Calculated properties

Task: estimate the r2SCAN meta-GGA result for the (01-12) surface of GaRhF6 (R-3) (ending in F over 2 F, from the bulk band edges).
Answer: VBM depth below vacuum 9.0 eV

Task: estimate the r2SCAN meta-GGA result for the (1 0 -1) surface plane of monoclinic Ag5BiO4 (P2_1/c) (top layer a half-occupied layer of Ag, then O, O, Ag2Bi, Ag2O4, Ag2Bi, O, O, 4 Ag and O, from the bulk band edges).
Answer: VBM depth below vacuum 5.2 eV

Task: estimate the r2SCAN meta-GGA result for the (1 0 0) surface plane of cubic NiSi64 (P-43m) (top layer 8 Si, then 8 Si, 8 Si, 8 Si, 8 Si, 8 Si and 8 Si, from the bulk band edges).
Answer: VBM depth below vacuum 5.2 eV

Task: estimate the r2SCAN meta-GGA result for the (0 0 1) surface plane of tetragonal CrHfF6 (I4/mmm).
Answer: VBM depth below vacuum 5.2 eV